Calculated properties

Formula  Space group  Method  Unit cell volume (16 atoms) [Å³]  Volume per atom [Å³]
CaThBr₆  Pmma, #51  r2SCAN+rVV10  463.8  28.99